Computed values

Within r2SCAN+rVV10, TbPb2Bi (space group P4/mmm, no. 123) (remark: 4f levels left out) is found to have a calculated band gap of 0.00 eV.
Within PBEsol, MgZn<sub>6</sub>Ge<sub>4</sub>TeO<sub>18</sub> (space group P3) is found to have a calculated band gap of 1.75 eV.
orthorhombic CaBr<sub>2</sub> was studied in PBEsol, where its calculated band gap equals 4.50 eV.
Mg<sub>2</sub>Al<sub>2</sub>Se<sub>5</sub> (space group C2) was studied in HSE06, where its calculated band gap equals 3.22 eV.